Computed values

Calculations on boron triiodide (P63/m) with r²SCAN+D4 yield a unit cell volume (Z = 2) of 316.4 Å³ and a volume per atom of 39.56 Å³.

Calculations on NbPt12Sn3 (P4/mmm) with r²SCAN yield a unit cell volume of 258.9 Å³ and a number of atoms in the cell of 16.

Calculations on scandium(III) selenide (Pnma) with r²SCAN+rVV10 yield a unit cell volume of 450.2 Å³ and a number of formula units Z of 4.

Calculations on HfVS3Te (P3m1) with rev-vdW-DF2 yield a unit cell volume of 131.7 Å³ and a number of atoms in the cell of 6.

Calculations on Ga2AlSb3 (Imm2) with MACE-MPA-0 (machine-learned potential) yield a unit cell volume of 357.8 Å³ and a number of atoms in the cell of 12.

With vdW-DF-cx, we obtain for LaCu5 (F-43m) a unit cell volume of 360.6 Å³, a number of atoms in the cell of 24 and a volume per atom of 15.02 Å³.

With r²SCAN, we obtain for Mn2W2O9 (Pmmn) a unit cell volume (26 atoms) of 360.9 Å³.

Calculations on indium tantalate (P1) with GGA-PBEsol yield a unit cell volume of 291.5 Å³ and a number of atoms in the cell of 24.

With PET-OMat-S (machine-learned potential), we obtain for Ti2GeSi3 (C222) a unit cell volume of 351.6 Å³ and a number of atoms in the cell of 24.

Calculations on Lu3(SeO3)4F (P63) with r²SCAN yield a unit cell volume (40 atoms) of 600.8 Å³.

Calculations on calcium thiogallate (Cccm) with PET-OMat-S (machine-learned potential) yield a unit cell volume of 634.4 Å³ and a number of formula units Z of 4.

With MACE-MPA-0 (machine-learned potential), we obtain for Ag2LaYSe4 (P2/m) a unit cell volume (8 atoms) of 205.2 Å³ and a volume per atom of 25.64 Å³.

Calculations on PbBi2ZrO6 (R3) with r²SCAN yield a unit cell volume (hexagonal axes) of 475.4 Å³ and a number of atoms in the cell of 30.

With GGA-PBEsol, we obtain for SrGa2S2Se2 (Cccm) a unit cell volume of 689.0 Å³, a number of atoms in the cell of 28 and a volume per atom of 24.61 Å³.

Calculations on NaInTe2 (R-3m) with PBEsol+D3(BJ) yield a unit cell volume (hexagonal axes, Z = 3) of 333.5 Å³ and a volume per atom of 27.79 Å³.

With r²SCAN, we obtain for Gd2Zn17 (R-3m) a unit cell volume (hexagonal axes, Z = 3) of 888.6 Å³.

Calculations on Ba2(O2)F2 (C2/m) with r²SCAN yield a unit cell volume of 226.1 Å³, a number of formula units Z of 2 and a volume per atom of 18.84 Å³.

With r²SCAN, we obtain for LiPdGa (P-3m1) a unit cell volume of 83.88 Å³, a number of formula units Z of 2 and a volume per atom of 13.98 Å³.

Calculations on Cu2La2Sb2N (I4/mmm) with r²SCAN yield a unit cell volume of 319.4 Å³, a number of atoms in the cell of 14 and a volume per atom of 22.81 Å³.

With r²SCAN, we obtain for SrMg5Si2 (Immm) a unit cell volume of 366.4 Å³, a number of formula units Z of 2 and a volume per atom of 22.90 Å³.

Calculations on HgCd3S4 (P-43m) with r²SCAN+rVV10 yield a unit cell volume of 201.4 Å³ and a number of formula units Z of 1.

With GGA-PBE, we obtain for FeAg7As4 (C2/c) a unit cell volume (48 atoms) of 962.4 Å³ and a volume per atom of 20.05 Å³.

Calculations on cuprite (cuprous oxide) with LDA yield a unit cell volume (Z = 2) of 74.27 Å³.

With r²SCAN+rVV10, we obtain for Ni4PdPt3 (I4/mmm) a unit cell volume of 206.9 Å³ and a number of atoms in the cell of 16.

With PET-MAD-S 1.6 (machine-learned potential), we obtain for GaInBi2 (P3m1) a unit cell volume of 141.1 Å³ and a number of atoms in the cell of 4.

With SevenNet-0 (machine-learned potential), we obtain for NaTbO2 (R-3m) a unit cell volume (hexagonal axes, 12 atoms) of 173.6 Å³.

With GGA-PBEsol, we obtain for YLuScAlO6 (R3) a unit cell volume (hexagonal axes, Z = 3) of 353.0 Å³.

With rev-vdW-DF2, we obtain for SnInAsSe (P3m1) a unit cell volume (Z = 1) of 117.3 Å³.

Calculations on CsPb26HSe26 (Fm-3m) with r²SCAN yield a unit cell volume (Z = 4) of 6400 Å³ and a volume per atom of 29.63 Å³.

Calculations on NbOs2 (Fd-3m) with GGA-PBEsol yield a unit cell volume (Z = 8) of 376.6 Å³.

With r²SCAN, we obtain for Zr5AgIn3 (P63/mcm) a unit cell volume of 395.1 Å³ and a number of atoms in the cell of 18.

Calculations on TiHg (Pmma) with r²SCAN yield a unit cell volume (4 atoms) of 74.46 Å³ and a volume per atom of 18.62 Å³.